DFT results

Cs2RbPa3S8 (space group P1) by HSE06 hybrid DFT → calculated band gap 0.79 eV
YBi2MnO6 (space group P1) by HSE06 hybrid DFT → calculated band gap 3.10 eV
LiZnGaAs2 (space group P-4m2) by HSE06 hybrid DFT → calculated band gap 1.07 eV
HfMnO4(010) surface (space group P2/c), 10.3 Å thick film by HSE06 hybrid DFT (remark: not the ground state) → calculated band gap 2.63 eV
ikunolite (Bi4S3) by r²SCAN+D4 → calculated band gap 0.00 eV
SrMgAl (space group Pnma) by r2SCAN meta-GGA → calculated band gap 0.00 eV
Fe2Pt5Zn (space group I4/mmm), spins alternating (110) planes by HSE06 hybrid DFT → calculated band gap 0.00 eV
VWMo (space group P3m1) by r2SCAN meta-GGA → calculated band gap 0.00 eV
Zr2WTi2C5 (space group R3m), +2% [0001] uniaxial strain, lateral dimensions fixed by OFR2 → calculated band gap 0.00 eV
Na4PrPu3S8 (space group R-3m) by HSE06 hybrid DFT (remark: 4f levels left out) → calculated band gap 2.31 eV
CsUTe6 (space group Pnma) by r²SCAN+rVV10 → calculated band gap 0.06 eV
Mg2Ag2Ga (space group Cmc21) by r2SCAN meta-GGA → calculated band gap 0.00 eV
HfZr2TiN4 (space group Cmmm) by HISS → calculated band gap 0.00 eV
C20H20N2O6 (space group P-1) by HSE06 hybrid DFT → calculated band gap 2.87 eV
MnSbTe(001) surface (space group P21/c), 5.9 Å thick film by WC → calculated band gap 0.00 eV
Mn17Fe12 (space group I-43m) by r2SCAN meta-GGA → calculated band gap 0.00 eV
CoPt4Ni4(100) surface (space group I4/mmm), 15.8 Å thick film by HSE06 hybrid DFT → calculated band gap 0.00 eV
Ca5Mg4Zn (space group P4/mmm) by r2SCAN meta-GGA → calculated band gap 0.00 eV
PbGa2Te4 (space group Cccm) by AM05 → calculated band gap 0.63 eV
ThTe2 (space group P-3m1) by HSE06+D3 → calculated band gap 1.58 eV
CdZn2SeTe2 (space group I-4m2) by TASK → calculated band gap 2.11 eV
Cu5Sn (space group C2/m) by HSE06 hybrid DFT → calculated band gap 0.00 eV [observed: Cu5Sn (phase not stated): band gap 0 eV (metallic, no gap)]
C18H18CuN8O16 (space group P-1) by HSE06 hybrid DFT → calculated band gap 2.98 eV
K4VBr6 (space group R-3c) by HSE06 hybrid DFT → calculated band gap 4.21 eV
RbMnSe2 (space group I-4m2) by GGA-PBEsol → calculated band gap 0.00 eV
Lu3B5O12 (space group Pmna) by HSE06 hybrid DFT → calculated band gap 7.19 eV
NiPd2Sn4 (space group Cm), -3% (010) biaxial strain by HSE06 hybrid DFT → calculated band gap 0.00 eV
SrBiFeZrO6 (space group R3) by PBEsol+DMFT (remark: not the ground state) → calculated band gap 3.72 eV
C10H12ClN3O3S (space group Cc) by HSE06 hybrid DFT → calculated band gap 4.88 eV
Hg8Te7Se (space group F-43m) by r²SCAN+rVV10 → calculated band gap 0.00 eV
HfRuSb (space group F-43m) by HSEsol → calculated band gap 0.00 eV
spinel HgCr2S4, structure from r2SCAN relaxation by G0W0 from r²SCAN+U → calculated band gap 1.31 eV [observed: optical gap 1.4 eV (spinel, 298 K)]